Simulation summary

Crystal	Theory	Remark	Inverse interface capacitance with frozen ions [m²/F]	Added equivalent oxide thickness with frozen ions [Å]
P-3m1 Ca(OH)2(0001) on Fm-3m CoSi2(111)	r2SCAN+rVV10	an idealized interface; this method failed its lab check	4.3	1.5
Fm-3m SrF2(110) on Fm-3m Pt(110)	r2SCAN+rVV10	an idealized interface; this method failed its lab check	1.2	0.4
hexagonal WC(10-11) covered by trigonal Si$_{3}$N$_{4}$(10-10)	r2SCAN+rVV10	an idealized interface; this method failed its lab check	-2.2	-0.8
W(100) [Im-3m] covered by monoclinic La$_{2}$SiO$_{5}$(010)	r2SCAN+rVV10	an idealized interface; this method failed its lab check	-3.0	-1.1